Simulation summary

CsPbCoCl5 (cesium lead cobalt chloride) (space group C2/c, no. 15) | r²SCAN+U+rVV10 shifted to the HSE06 gap | refractive index n (λ → ∞): 1.77 | high-frequency dielectric constant: 3.14 | refractive index at 589 nm: 1.81 | birefringence in the long-wavelength limit: 0.038 | Δn(589 nm): 0.040 | reciprocal dispersive power: 26
InAl6Sb7 (indium aluminum antimonide) (space group R3, no. 146) | LDA | mean atomic volume: 29 A^3/atom
Hf4MnNiP2 (space group Pm) | r2SCAN | ρλ figure of merit along the worst transport axis: 51.9 ×10⁻¹⁶ Ω m²
intermetallic MgMoAu2 (space group P4/mmm, no. 123), same cell size and shape as MgMoIr2 | r2SCAN | mean nearest-neighbour distance: 2.694 angstrom | average nearest-neighbor distance at the 12-coordinate Au site: 2.769 angstrom
BaCa3Mg8 (space group R3m) | r2SCAN | E_f: -0.1 eV atom⁻¹
Nb2ZrSeTe5 (space group P3m1, no. 156) | optB88-vdW | calculated band-gap energy: 0.0 eV
C9H17NO6 (space group P21) | r²SCAN+rVV10 | electron effective mass in a direction tilted 5 degrees from the c axis: 2.2 m_0 | electron mass in a direction 5° away from the perpendicular to the b–c plane: 11 m_0
CeNF (space group P4/nmm) | r2SCAN | c_V(298 K): 0.365 kJ/(kg K)